First-principles data

| formula | symmetry | system | method | remark | result |
|---|---|---|---|---|---|
| TiGe2O6 | C2/c | hole carriers | r2SCAN + SOC | - | Seebeck coefficient at room temperature and a carrier concentration of 1e+18 cm⁻³ 685 μV/K; Seebeck coefficient at room temperature and a carrier concentration of 1e+19 cm⁻³ 487 μV/K; Seebeck coefficient at room temperature and a carrier concentration of 1e+20 cm⁻³ 293 μV/K; Seebeck coefficient at room temperature and a carrier concentration of 1e+21 cm⁻³ 122 μV/K |
| trigonal Te | P3121 | electrons | r2SCAN + SOC | The undoped crystal's own electrons and holes change the coefficient by 10 μV/K or more up to 10¹⁹ per cm³ at 600 K and up to 10²⁰ at 900 K, and the second set's often at heavier doping and lower temperature too. Those values, of which some even have their sign reversed, hang on the gap, and on giving electrons and holes the same relaxation time. r2SCAN usually makes a gap too narrow. HSE06 gives these bands a gap of 0.37 eV | Seebeck coefficient at room temperature and a carrier concentration of 1e+18 cm⁻³ -238 μV/K; Seebeck coefficient at room temperature and a carrier concentration of 1e+19 cm⁻³ -107 μV/K; Seebeck coefficient at room temperature and a carrier concentration of 1e+20 cm⁻³ -91 μV/K; Seebeck coefficient at room temperature and a carrier concentration of 1e+21 cm⁻³ -82 μV/K |
| KCaP3O9 | P-6c2 | hole carriers | HSE06 + SOC | - | Seebeck coefficient at room temperature and a carrier concentration of 1e+18 cm⁻³ 720 μV/K; Seebeck coefficient at room temperature and a carrier concentration of 1e+19 cm⁻³ 522 μV/K; Seebeck coefficient at room temperature and a carrier concentration of 1e+20 cm⁻³ 324 μV/K; Seebeck coefficient at room temperature and a carrier concentration of 1e+21 cm⁻³ 129 μV/K |
| K3MoO3(PO4) | C2/m | hole carriers | r2SCAN + SOC | The holes are so heavy that they may hop rather than move in bands, which the calculation assumes | Seebeck coefficient at room temperature and a carrier concentration of 1e+18 cm⁻³ 737 μV/K; Seebeck coefficient at room temperature and a carrier concentration of 1e+19 cm⁻³ 539 μV/K; Seebeck coefficient at room temperature and a carrier concentration of 1e+20 cm⁻³ 339 μV/K; Seebeck coefficient at room temperature and a carrier concentration of 1e+21 cm⁻³ 129 μV/K |
| stibnite antimony trisulfide | Pnma | hole carriers | r2SCAN + SOC | - | Seebeck coefficient at room temperature and a carrier concentration of 1e+18 cm⁻³ 549 μV/K; Seebeck coefficient at room temperature and a carrier concentration of 1e+19 cm⁻³ 357 μV/K; Seebeck coefficient at room temperature and a carrier concentration of 1e+20 cm⁻³ 197 μV/K; Seebeck coefficient at room temperature and a carrier concentration of 1e+21 cm⁻³ 73 μV/K |
| GaGeF5 | Immm | electrons | HSE06 + SOC | - | Seebeck coefficient at room temperature and a carrier concentration of 1e+18 cm⁻³ -532 μV/K; Seebeck coefficient at room temperature and a carrier concentration of 1e+19 cm⁻³ -336 μV/K; Seebeck coefficient at room temperature and a carrier concentration of 1e+20 cm⁻³ -156 μV/K; Seebeck coefficient at room temperature and a carrier concentration of 1e+21 cm⁻³ -44 μV/K |
| zinc indium gallium oxide Zn2InGaO5 | P63/mmc | electron carriers | r2SCAN + SOC | - | Seebeck coefficient at room temperature and a carrier concentration of 1e+18 cm⁻³ -300 μV/K; Seebeck coefficient at room temperature and a carrier concentration of 1e+19 cm⁻³ -124 μV/K |
| K3VO3S | P21/m | electron carriers | r2SCAN + SOC | The electrons are so heavy that they may hop rather than move in bands, which the calculation assumes | Seebeck coefficient at room temperature and a carrier concentration of 1e+18 cm⁻³ -751 μV/K; Seebeck coefficient at room temperature and a carrier concentration of 1e+19 cm⁻³ -553 μV/K; Seebeck coefficient at room temperature and a carrier concentration of 1e+20 cm⁻³ -355 μV/K; Seebeck coefficient at room temperature and a carrier concentration of 1e+21 cm⁻³ -162 μV/K |
| barium metatantalate | Pmma | hole carriers | HSE06 + SOC | - | Seebeck coefficient at room temperature and a carrier concentration of 1e+18 cm⁻³ 746 μV/K; Seebeck coefficient at room temperature and a carrier concentration of 1e+19 cm⁻³ 547 μV/K; Seebeck coefficient at room temperature and a carrier concentration of 1e+20 cm⁻³ 349 μV/K; Seebeck coefficient at room temperature and a carrier concentration of 1e+21 cm⁻³ 153 μV/K |
| Ge2TeS | P21/m | holes | HSE06 + SOC | - | Seebeck coefficient at room temperature and a carrier concentration of 1e+18 cm⁻³ 391 μV/K; Seebeck coefficient at room temperature and a carrier concentration of 1e+19 cm⁻³ 220 μV/K; Seebeck coefficient at room temperature and a carrier concentration of 1e+20 cm⁻³ 150 μV/K; Seebeck coefficient at room temperature and a carrier concentration of 1e+21 cm⁻³ 56 μV/K |
| Zn4B6O12Te | I-43m | electron carriers | r2SCAN + SOC | - | Seebeck coefficient at room temperature and a carrier concentration of 1e+18 cm⁻³ -387 μV/K; Seebeck coefficient at room temperature and a carrier concentration of 1e+19 cm⁻³ -198 μV/K; Seebeck coefficient at room temperature and a carrier concentration of 1e+20 cm⁻³ -61 μV/K |
| barium copper phosphide BaCuP | P63/mmc | hole carriers | HSE06 + SOC | - | Seebeck coefficient at room temperature and a carrier concentration of 1e+18 cm⁻³ 16 μV/K; Seebeck coefficient at room temperature and a carrier concentration of 1e+19 cm⁻³ 71 μV/K; Seebeck coefficient at room temperature and a carrier concentration of 1e+20 cm⁻³ 72 μV/K; Seebeck coefficient at room temperature and a carrier concentration of 1e+21 cm⁻³ 21 μV/K |
| Ge(PO4)F | Pnma | hole carriers | HSE06 + SOC | - | Seebeck coefficient at room temperature and a carrier concentration of 1e+18 cm⁻³ 736 μV/K; Seebeck coefficient at room temperature and a carrier concentration of 1e+19 cm⁻³ 537 μV/K; Seebeck coefficient at room temperature and a carrier concentration of 1e+20 cm⁻³ 341 μV/K; Seebeck coefficient at room temperature and a carrier concentration of 1e+21 cm⁻³ 155 μV/K |
| beta-PbO2 | P42/mnm | electrons | r2SCAN + SOC | The undoped crystal's own electrons and holes change the coefficient by 10 μV/K or more up to 10²⁰ per cm³ at 300 K, up to 10²⁰ at 600 K and up to 10²⁰ at 900 K, and the second set's often at heavier doping and lower temperature too. Those values hang on the overlap, and on giving electrons and holes the same relaxation time. r2SCAN can close a real gap | Seebeck coefficient at room temperature and a carrier concentration of 1e+18 cm⁻³ -25 μV/K; Seebeck coefficient at room temperature and a carrier concentration of 1e+19 cm⁻³ -29 μV/K; Seebeck coefficient at room temperature and a carrier concentration of 1e+20 cm⁻³ -49 μV/K |
| Li2P2S6 | C2/m | hole carriers | r2SCAN + SOC | - | Seebeck coefficient at room temperature and a carrier concentration of 1e+18 cm⁻³ 558 μV/K; Seebeck coefficient at room temperature and a carrier concentration of 1e+19 cm⁻³ 363 μV/K; Seebeck coefficient at room temperature and a carrier concentration of 1e+20 cm⁻³ 194 μV/K; Seebeck coefficient at room temperature and a carrier concentration of 1e+21 cm⁻³ 88 μV/K |
| lithium orthotitanate | Cmcm | hole carriers | r2SCAN + SOC | - | Seebeck coefficient at room temperature and a carrier concentration of 1e+18 cm⁻³ 800 μV/K; Seebeck coefficient at room temperature and a carrier concentration of 1e+19 cm⁻³ 601 μV/K; Seebeck coefficient at room temperature and a carrier concentration of 1e+20 cm⁻³ 404 μV/K; Seebeck coefficient at room temperature and a carrier concentration of 1e+21 cm⁻³ 211 μV/K |
| majindeite (Mg2Mo3O8) | - | electron carriers | HSE06 + SOC | The electrons are so heavy that they may hop rather than move in bands, which the calculation assumes | Seebeck coefficient at room temperature and a carrier concentration of 1e+18 cm⁻³ -794 μV/K; Seebeck coefficient at room temperature and a carrier concentration of 1e+19 cm⁻³ -596 μV/K; Seebeck coefficient at room temperature and a carrier concentration of 1e+20 cm⁻³ -397 μV/K; Seebeck coefficient at room temperature and a carrier concentration of 1e+21 cm⁻³ -197 μV/K |
| copper magnesium vanadium oxide CuMgVO4 | Cmcm | hole carriers | r2SCAN + SOC | The undoped crystal's own electrons and holes change the coefficient by 10 μV/K or more up to 10¹⁸ per cm³ at 900 K, and the second set's often at heavier doping and lower temperature too. Those values hang on the gap, and on giving electrons and holes the same relaxation time. r2SCAN usually makes a gap too narrow. HSE06 gives these bands a gap of 2.62 eV | Seebeck coefficient at room temperature and a carrier concentration of 1e+18 cm⁻³ 774 μV/K; Seebeck coefficient at room temperature and a carrier concentration of 1e+19 cm⁻³ 576 μV/K; Seebeck coefficient at room temperature and a carrier concentration of 1e+20 cm⁻³ 379 μV/K; Seebeck coefficient at room temperature and a carrier concentration of 1e+21 cm⁻³ 191 μV/K |
| CuGe2P3 | Cc | electrons | r2SCAN + SOC | The undoped crystal's own electrons and holes change the coefficient by 10 μV/K or more up to 10¹⁸ per cm³ at 300 K, up to 10¹⁹ at 600 K and up to 10²⁰ at 900 K, and the second set's often at heavier doping and lower temperature too. Those values hang on the gap, and on giving electrons and holes the same relaxation time. r2SCAN usually makes a gap too narrow. HSE06 gives these bands a gap of 0.64 eV | Seebeck coefficient at room temperature and a carrier concentration of 1e+18 cm⁻³ -318 μV/K; Seebeck coefficient at room temperature and a carrier concentration of 1e+19 cm⁻³ -166 μV/K; Seebeck coefficient at room temperature and a carrier concentration of 1e+20 cm⁻³ -59 μV/K; Seebeck coefficient at room temperature and a carrier concentration of 1e+21 cm⁻³ -41 μV/K |
| potassium tetrafluoroaluminate | P21/m | hole carriers | r2SCAN + SOC | The holes are so heavy that they may hop rather than move in bands, which the calculation assumes | Seebeck coefficient at room temperature and a carrier concentration of 1e+18 cm⁻³ 807 μV/K; Seebeck coefficient at room temperature and a carrier concentration of 1e+19 cm⁻³ 608 μV/K; Seebeck coefficient at room temperature and a carrier concentration of 1e+20 cm⁻³ 410 μV/K; Seebeck coefficient at room temperature and a carrier concentration of 1e+21 cm⁻³ 212 μV/K |
| SiAsSe | Pnna | hole carriers | HSE06 + SOC | - | Seebeck coefficient at room temperature and a carrier concentration of 1e+18 cm⁻³ 651 μV/K; Seebeck coefficient at room temperature and a carrier concentration of 1e+19 cm⁻³ 453 μV/K; Seebeck coefficient at room temperature and a carrier concentration of 1e+20 cm⁻³ 258 μV/K; Seebeck coefficient at room temperature and a carrier concentration of 1e+21 cm⁻³ 90 μV/K |
| strontium calcium chromium oxide SrCaCr2O8 | I-4m2 | electron carriers | r2SCAN + SOC | - | Seebeck coefficient at room temperature and a carrier concentration of 1e+18 cm⁻³ -541 μV/K; Seebeck coefficient at room temperature and a carrier concentration of 1e+19 cm⁻³ -344 μV/K; Seebeck coefficient at room temperature and a carrier concentration of 1e+20 cm⁻³ -161 μV/K; Seebeck coefficient at room temperature and a carrier concentration of 1e+21 cm⁻³ -46 μV/K |
| lithium orthotantalate | P2/c | hole carriers | HSE06 + SOC | - | Seebeck coefficient at room temperature and a carrier concentration of 1e+18 cm⁻³ 686 μV/K; Seebeck coefficient at room temperature and a carrier concentration of 1e+19 cm⁻³ 488 μV/K; Seebeck coefficient at room temperature and a carrier concentration of 1e+20 cm⁻³ 295 μV/K; Seebeck coefficient at room temperature and a carrier concentration of 1e+21 cm⁻³ 134 μV/K |
| zinc beryllium oxide Zn3BeO4 | Pmn21 | electron carriers | HSE06 + SOC | - | Seebeck coefficient at room temperature and a carrier concentration of 1e+18 cm⁻³ -348 μV/K; Seebeck coefficient at room temperature and a carrier concentration of 1e+19 cm⁻³ -164 μV/K; Seebeck coefficient at room temperature and a carrier concentration of 1e+20 cm⁻³ -46 μV/K |
| Rb2SiS3 | C2/m | hole carriers | HSE06 + SOC | - | Seebeck coefficient at room temperature and a carrier concentration of 1e+18 cm⁻³ 652 μV/K; Seebeck coefficient at room temperature and a carrier concentration of 1e+19 cm⁻³ 454 μV/K; Seebeck coefficient at room temperature and a carrier concentration of 1e+20 cm⁻³ 266 μV/K; Seebeck coefficient at room temperature and a carrier concentration of 1e+21 cm⁻³ 112 μV/K |
| lanthanum silver selenide La5AgSe8 | I-4 | electron carriers | HSE06 + SOC | - | Seebeck coefficient at room temperature and a carrier concentration of 1e+18 cm⁻³ -438 μV/K; Seebeck coefficient at room temperature and a carrier concentration of 1e+19 cm⁻³ -246 μV/K; Seebeck coefficient at room temperature and a carrier concentration of 1e+20 cm⁻³ -89 μV/K; Seebeck coefficient at room temperature and a carrier concentration of 1e+21 cm⁻³ -47 μV/K |
| lithium oxalate | P21/c | hole carriers | HSE06 + SOC | - | Seebeck coefficient at room temperature and a carrier concentration of 1e+18 cm⁻³ 802 μV/K; Seebeck coefficient at room temperature and a carrier concentration of 1e+19 cm⁻³ 604 μV/K; Seebeck coefficient at room temperature and a carrier concentration of 1e+20 cm⁻³ 406 μV/K; Seebeck coefficient at room temperature and a carrier concentration of 1e+21 cm⁻³ 207 μV/K |
| Bi2TeSe2 | R3m | hole carriers | r2SCAN + SOC | The undoped crystal's own electrons and holes change the coefficient by 10 μV/K or more up to 10¹⁸ per cm³ at 300 K, up to 10¹⁹ at 600 K and up to 10²⁰ at 900 K, and the second set's often at heavier doping and lower temperature too. Those values, of which some even have their sign reversed, hang on the gap, and on giving electrons and holes the same relaxation time. r2SCAN usually makes a gap too narrow. HSE06 gives these bands a gap of 0.05 eV | Seebeck coefficient at room temperature and a carrier concentration of 1e+18 cm⁻³ 111 μV/K; Seebeck coefficient at room temperature and a carrier concentration of 1e+19 cm⁻³ 219 μV/K; Seebeck coefficient at room temperature and a carrier concentration of 1e+20 cm⁻³ 140 μV/K; Seebeck coefficient at room temperature and a carrier concentration of 1e+21 cm⁻³ 39 μV/K |
| intermetallic Li3Zn2Sn4 | P63/mmc | hole carriers | HSE06 + SOC | - | Seebeck coefficient at room temperature and a carrier concentration of 1e+21 cm⁻³ 10 μV/K |
| NH4LiBeF4 | Pna21 | holes | HSE06 + SOC | The holes are so heavy that they may hop rather than move in bands, which the calculation assumes | Seebeck coefficient at room temperature and a carrier concentration of 1e+18 cm⁻³ 795 μV/K; Seebeck coefficient at room temperature and a carrier concentration of 1e+19 cm⁻³ 596 μV/K; Seebeck coefficient at room temperature and a carrier concentration of 1e+20 cm⁻³ 398 μV/K; Seebeck coefficient at room temperature and a carrier concentration of 1e+21 cm⁻³ 202 μV/K |
| strontium bismuth scandium oxide Sr2BiScO6 | P21/c | hole carriers | HSE06 + SOC | - | Seebeck coefficient at room temperature and a carrier concentration of 1e+18 cm⁻³ 770 μV/K; Seebeck coefficient at room temperature and a carrier concentration of 1e+19 cm⁻³ 572 μV/K; Seebeck coefficient at room temperature and a carrier concentration of 1e+20 cm⁻³ 377 μV/K; Seebeck coefficient at room temperature and a carrier concentration of 1e+21 cm⁻³ 192 μV/K |
| thallium lead molybdenum oxide Tl2PbMo2O8 | R-3m | electron carriers | r2SCAN + SOC | - | Seebeck coefficient at room temperature and a carrier concentration of 1e+18 cm⁻³ -614 μV/K; Seebeck coefficient at room temperature and a carrier concentration of 1e+19 cm⁻³ -415 μV/K; Seebeck coefficient at room temperature and a carrier concentration of 1e+20 cm⁻³ -218 μV/K; Seebeck coefficient at room temperature and a carrier concentration of 1e+21 cm⁻³ -47 μV/K |